Simulation summary

Q: What does DFT-r2SCAN give for MnAgF₆ (R-3) (remark: doubtful)?
A: The unit-cell volume (hexagonal axes) is 305.6 Å³, the number of atoms in the cell is 24 and the volume per atom is 12.73 Å³.

Task: estimate the r2SCAN+rVV10 result for Ni$_3$RuSb$_3$ (P2$_1$/m, monoclinic).
Answer: unit cell volume (Z = 10) 1156 Å³

Task: estimate the DFT-r2SCAN result for TiW$_3$N$_4$ (Pm$\bar{3}$m, cubic).
Answer: conventional cell volume (Z = 1) 80.16 Å³

Q: What does DFT-r2SCAN give for SrBeAsH (P3m1)?
A: The unit cell volume is 65.36 Å³, the number of formula units Z is 1 and the volume per atom is 16.34 Å³.

Q: What does DFT-r2SCAN give for Mg$_2$HfSn(SO$_4$)$_6$ (R3, rhombohedral)?
A: The unit-cell volume (hexagonal axes, 102 atoms) is 1405 Å³.

Q: What does PET-OMat-S (machine-learned potential) give for Ba$_2$RuRhGe$_2$ (P$\bar{4}$m2, tetragonal)?
A: The volume of the unit cell is 167.9 Å³, the number of atoms in the cell is 6 and the volume per atom is 27.99 Å³.

Task: estimate the DFT-PBEsol result for LiAg$_3$ (Pm$\bar{3}$m, cubic).
Answer: unit cell volume (4 atoms) 63.85 Å³

Q: What does DFT-r2SCAN give for SrSnGeO$_5$ (C2/c, monoclinic)?
A: The volume of the conventional unit cell (32 atoms) is 433.3 Å³ and the volume per atom is 13.54 Å³.

Q: What does DFT-PBEsol give for Zr$_4$HfWPd$_2$Si$_8$ (Cm, monoclinic)?
A: The unit-cell volume (Z = 2) is 512.6 Å³ and the volume per atom is 16.02 Å³.

Task: estimate the r2SCAN+rVV10 result for Pb5O4 (F-43m).
Answer: unit-cell volume (36 atoms) 990.0 Å³ and volume per atom 27.50 Å³

Task: estimate the DFT-r2SCAN result for SrZnSi (P6$_3$/mmc, hexagonal).
Answer: unit cell volume 143.0 Å³ and number of atoms in the cell 6

Task: estimate the DFT-r2SCAN result for NdInO$_3$ (R3c, rhombohedral).
Answer: conventional cell volume (hexagonal axes) 423.6 Å³ and number of atoms in the cell 30